We ran r2SCAN+rVV10 with HSE06 band edges on a Sn self-interstitial in 2H-S2Sn (P-3m1) (remark: further charges may be stable) and found that its luminescence band width at room temperature for capture of an electron by the defect with charge +3 is 0.25 eV.
We ran r2SCAN+SOC on Rh at the Ta position in B2Ta (P-3m1) (sublattice concentration 1/18) and found that its substitution energy is 1.52 eV.
We ran r²SCAN on the (001) surface of Sc2CuAl (P4/mmm) (ending in Sc over Cu) and found that its work function is 3.51 eV.
When InScSe3 (P21/m) is calculated with HSE12, the theoretical Eg (direct) is 2.133 eV.
We ran SevenNet-l3i5 (machine-learned potential) on H6IrRbSr (F-43m) and found that its incompressibility is 36 GPa.
When O12Ra3Ta4 (Im-3m) is calculated with r²SCAN, the ΔEf is -3.10 eV/atom.
When SrAl2HfO6 (R32) is calculated with r²SCAN, the ΔEf is -3.34 eV/atom.
When AlBa2Pt2 (R-3m) is calculated with r2SCAN+rVV10, the fractional change in magnetic moment per fractional change in volume is -3.29 and the inverse volume compressibility is 21.5 GPa.
When HfTi4Mn (C2/m) (-3.6% biaxial strain in the (001) plane, other dimensions held) is calculated with LDA, the DOS within ~0.2 eV of EF is 0.871 states/eV per atom.
When B2GeMgO6 (R-3) is calculated with r2SCAN shifted to the HSE06 gap, the direct absorption edge (α = 1 μm⁻¹) is 6.75 eV, the theoretical E_onset − Eg is 0.15 eV, the direct absorption edge (α = 10 μm⁻¹) is 7.79 eV, the direct-transition absorption coefficient α(589 nm) is 0.00 per μm and the ideal solar conversion efficiency of a 0.5 micron thick PV cell without phonon-assisted absorption is 0.0 %.
When Fe at the Pt position in C15 EuPt2 (sublattice concentration 1/16) is calculated with HSEsol (remark: doubtful), the DOS within ~0.4 eV of EF is 0.513 states/eV per atom.
When Cd2F6Mg (P42/mnm) is calculated with r²SCAN, the zz component of the Mg electric-field-gradient tensor in its principal axis system is 0.60 ×10²¹ V/m², the electric field gradient asymmetry η at the magnesium nucleus is 0.48, the abs(CQ) for Mg is 2.89 MHz, the frequency of the uppermost Mg NQR line is 0.833 MHz, the zz component of the Cd electric-field-gradient tensor in its principal axis system is 5.15 ×10²¹ V/m² and the electric field gradient asymmetry η at the cadmium nucleus is 0.04.
We ran PBEsol on Ba3GeSe4 (P4/mmm) (remark: doubtful) and found that its directionally averaged hole effective mass (harmonic mean) is 0.540 m_e.
When Au substituting for Ru in RuN2 (Pnnm) (1 in 8) is calculated with PBEsol, the substitution energy is 2.39 eV.
We ran r²SCAN on A15 W (-0.5% uniaxial strain parallel to [110]) and found that its min. optical phonon freq. at Γ (imag. as negative) is 100.6 cm⁻¹.
We ran r²SCAN on BGaIr2Y (Cmcm) and found that its ħω_p is 3.61 eV, its √⟨v_F²⟩ is 4.73 ×10⁵ m/s, its product of electrical resistivity ρ and carrier mean free path λ is 19.1 ×10⁻¹⁶ Ω m², its ωp,min is 2.92 eV, its largest intraband plasma frequency is 4.02 eV and its ρ0λ along the best axis is 14.8 ×10⁻¹⁶ Ω m².
We ran r2SCAN+rVV10 on brannerite-type MgO6V2 and found that its valence-band separation Ev1 − Ev2 is 0.01 eV.
We ran HSE06 on BeCd6Cr16NiS32 (Cm) and found that its theoretical smallest direct band-gap energy Eg,dir is 1.89 eV.
We ran r2SCAN+rVV10 on C16H14N2O3 (P-1) and found that its E_above_hull is 178 meV atom⁻¹, its energy of cohesion is 5.18 eV/atom and its crystallographic density Dx is 1.35 g/cm3.
We ran r²SCAN on Ba2Ga3In5 (P-4m2) and found that its orbital-resolved DOS at EF for Ba 5d (eV⁻¹ per Ba atom) is 0.16, its orbital-resolved DOS at EF for In 5s (eV⁻¹ per In atom) is 0.053, its orbital-resolved DOS at EF for In 5p (eV⁻¹ per In atom) is 0.18, its orbital-resolved DOS at EF for Ga 4s (eV⁻¹ per Ga atom) is 0.031 and its orbital-resolved DOS at EF for Ga 4p (eV⁻¹ per Ga atom) is 0.18.
When MgSe4Tm2 spinel is calculated with r2SCAN+rVV10, the elastic stiffness C11 is 80.3 GPa, the elastic stiffness C12 is 51.6 GPa and the elastic stiffness C44 is 29.4 GPa.
We ran r²SCAN on Mo6Nb3W(113) (P21/m) and found that its surface energy is 2.94 J/m2.
When Na2ZnSiS4 (I-4) is calculated with r²SCAN, the r2SCAN high-frequency relative permittivity is 4.10.
When Br2CuS6 (P-1) is calculated with r2SCAN+rVV10 shifted to the HSE06 gap, the long-wavelength limit of the optical refractive index n∞ is 2.56, the high-frequency dielectric constant ε∞ is 6.53, the n(589 nm) is 2.63, the long-wavelength birefringence is 0.546, the optical anisotropy Δn (589 nm) is 0.759 and the direct absorption edge (α = 1 μm⁻¹) is 1.58 eV.